Computed values

CaSi (P63/mmc) by MACE-MPA-0 (machine-learned potential) => unit cell volume 99.80 Å³, number of atoms in the cell 4
AgTa (Pm-3m) by PET-OMat-S (machine-learned potential) => unit-cell volume (Z = 1) 35.70 Å³